{"compound": "scandium palladium silicide (Sc3Pd7Si4)", "space_group": "C2/m", "method": "r2SCAN", "mean atoms-in-molecules (AIM) charge on Sc [e]": 1.66, "mean atoms-in-molecules (AIM) charge on Pd [e]": -0.83, "mean atoms-in-molecules (AIM) charge on Si [e]": 0.21}
{"compound": "aluminum bismuth arsenide (Al2BiAs)", "space_group": "I-42d", "method": "HSE06", "calculated band gap Eg [eV]": 1.40}
{"compound": "Ca-Ni compound Ca2Ni", "space_group": "C2/m", "method": "r2SCAN+rVV10", "3d-projected local density of states at the Fermi level per eV per calcium atom": 0.39, "3d-projected local density of states at the Fermi level per eV per nickel atom": 0.31}
{"compound": "rubidium erbium vanadium oxide (Rb3ErV2O8)", "space_group": "P-3m1", "system": "biaxially strained by +1.2% in the (11-20) plane", "method": "CHGNet 0.3.0 (machine-learned potential)", "remark": "not the ground state", "E(ε) − E(0) [meV/atom]": 1.160, "mean in-plane stress σ∥ (positive = tensile) [GPa]": 0.840}